Calculated properties

r2SCAN run on ZrTaC2 in R-3m, no. 166 finished: convex hull distance ΔE_hull = 0.0 meV atom⁻¹, cohesion energy = 8.12 eV atom⁻¹, electronic density of states at the Fermi level N(EF) = 0.27 per eV per atom, band value of the electronic specific heat coefficient = 2.60 mJ/(mol K²), theoretical density = 10.26 g/cc, energy of formation including the spin-orbit interaction = -0.893 eV atom⁻¹
r2SCAN run on Sc2Hf3N4 in P-3m1, no. 164 finished: convex hull distance ΔE_hull = 11 meV atom⁻¹, cohesion energy = 7.03 eV atom⁻¹, electronic density of states at the Fermi level N(EF) = 0.34 per eV per atom, band value of the electronic specific heat coefficient = 7.20 mJ/(mol K²), theoretical density = 9.84 g/cc, energy of formation including the spin-orbit interaction = -1.886 eV atom⁻¹
r2SCAN run on Sr6AuZn2 in C2/m, no. 12 finished: convex hull distance ΔE_hull = 56 meV atom⁻¹, cohesion energy = 2.14 eV atom⁻¹, electronic density of states at the Fermi level N(EF) = 0.78 per eV per atom, band value of the electronic specific heat coefficient = 16.47 mJ/(mol K²), theoretical density = 4.17 g/cc
r2SCAN run on Ta3As in C2/c, no. 15 finished: convex hull distance ΔE_hull = 11 meV atom⁻¹, cohesion energy = 7.08 eV atom⁻¹, electronic density of states at the Fermi level N(EF) = 0.51 per eV per atom, band value of the electronic specific heat coefficient = 4.84 mJ/(mol K²), theoretical density = 14.98 g/cc, energy of formation including the spin-orbit interaction = -0.408 eV atom⁻¹
r2SCAN run on Ca2RhPt3Sn4 in P-4m2 finished: convex hull distance ΔE_hull = 55 meV atom⁻¹, cohesion energy = 4.74 eV atom⁻¹, electronic density of states at the Fermi level N(EF) = 0.45 per eV per atom, band value of the electronic specific heat coefficient = 10.7 mJ/(mol K²), theoretical density = 9.45 g/cc, energy of formation including the spin-orbit interaction = -0.753 eV atom⁻¹
r2SCAN run on Mg3RhAl3Ge2 in P-62m, no. 189 finished: convex hull distance ΔE_hull = 75 meV atom⁻¹, cohesion energy = 3.65 eV atom⁻¹, electronic density of states at the Fermi level N(EF) = 0.42 per eV per atom, band value of the electronic specific heat coefficient = 8.82 mJ/(mol K²), theoretical density = 4.28 g/cc
r2SCAN+rVV10 run on K2UZr2Te6 in C2/m, no. 12 finished: convex hull distance ΔE_hull = 25 meV atom⁻¹, cohesion energy = 4.32 eV atom⁻¹, electronic density of states at the Fermi level N(EF) = 0.34 per eV per atom, band value of the electronic specific heat coefficient = 8.9 mJ/(mol K²), theoretical density = 5.43 g/cc, energy of formation including the spin-orbit interaction = -1.145 eV atom⁻¹
r2SCAN run on Rh4Pb5 in Fmmm, no. 69 finished: convex hull distance ΔE_hull = 10 meV atom⁻¹, cohesion energy = 4.12 eV atom⁻¹, electronic density of states at the Fermi level N(EF) = 0.38 per eV per atom, band value of the electronic specific heat coefficient = 8.01 mJ/(mol K²), theoretical density = 12.6 g/cc, energy of formation including the spin-orbit interaction = -0.104 eV atom⁻¹